Simulation summary

## thortveitite-type indium digermanate
HSE06 results
remark: or more
min[E_CB2(k) − E_CB1(k)] for k near the CBM (HSE06): 3 eV